DFT results

Ca₂MnN₃ (C2/c) / r2SCAN shifted to the HSE06 gap / refractive index n_b at 589 nm 3.32 / index of refraction at 589 nm for light polarized 28° from the c-axis 3.42 / refractive index for 589 nm light polarised at an angle of 26° to the a-axis 3.88
tetragonal BaTe₃ (001)/spinel Co₃O₄ (100) stack / r2SCAN+rVV10 / interface separation energy 1.41 J m-2 / shortest interatomic distance across the interface 2.07 Å / dipole-induced potential shift at the interface -0.54 eV
Mg₃HfZr₃ (P6₃/m) / r2SCAN (remark: metallic, and in good metals electrons carry most of the heat) / ratio of bulk modulus to shear modulus 1.80 / speed of longitudinal sound waves 4.78 km/s / transverse sound velocity 2.70 km/s / mean sound velocity v_m 3.00 km/s / Debye characteristic temperature 317 K / minimum lattice contribution to the thermal conductivity 0.71 W/mK
Ba₄AuBi₂ (R3̄m) / r2SCAN+rVV10 / ε′(633 nm) 12 / dielectric loss factor ε″ at 633 nm wavelength 6.4
Sc₄RhPd₃ (P4/mmm) / r2SCAN / modulus of rigidity (G) 38.1 GPa / modulus of elasticity 104 GPa / Poisson's ratio ν 0.36 / crystallographic density D_x 7.13 g/cm3 / modulus of hydrostatic compression 128 GPa / universal elastic anisotropy (A_U) 0.34
Sr₅SnGe₂ (I4/mcm) / r2SCAN / minimum Ge–Ge interatomic distance 2.65 Å / shortest Sr–Ge distance 3.27 Å / shortest Sr–Sn distance 3.56 Å
TiTa6Sn (Amm2) / r2SCAN / principal component of the electric field gradient at the titanium site -2.73 ×10²¹ V/m² / quadrupole asymmetry parameter for titanium 0.27 / magnitude of the Ti quadrupole coupling constant 16.3 MHz / highest Ti NQR frequency 3.46 MHz / principal component of the electric field gradient at the tin site -0.76 ×10²¹ V/m² / quadrupole asymmetry parameter for tin 0.45
HgMn₃S₂Te₂ (Cm) / LDA / net spin moment 0.00 μB/atom
Hf₂ZnSb (P2₁/m) / r2SCAN / maximum ρλ over the transport axes 32.6 ×10⁻¹⁶ Ω m²
BaSrTeSe (R3m) / r2SCAN+rVV10 / modulus of rigidity (G) 23 GPa / modulus of elasticity 58 GPa
Cu₂MoBr₆ (R3̄), two-dimensional crystal, 1 layer thick / r2SCAN+rVV10 / energy of cleavage 0.28 J m-2
C₁₅H₁₁FN₂O₃S (P1̄) / HSE06 / calculated direct gap E_g^dir 3.45 eV / calculated band gap in the presence of spin-orbit coupling 3.42 eV
Ca₆PdO₈ (Fm3̄m), T = 600 K / r2SCAN / cubic-to-harmonic force ratio in percent at classical thermal displacements 23 / four-phonon scattering as a percentage of all scattering of heat-carrying phonons 8 / off-diagonal contribution to lattice thermal conductivity in percent 11
(110) zircon-type ErVO₄ surface, terminated by 2 O over ErV, from the bulk band edges / HSE06 (remark: 4f levels left out) / surface ionization potential 9.00 eV
HfZrCTe (P-6m2) / PBEsol / formation energy per atom -0.98 eV per atom
(112) Eu₃Pd₄As₄ surface (Pmmm), terminated by As over As and EuPd / r2SCAN / surface formation energy 0.88 J m-2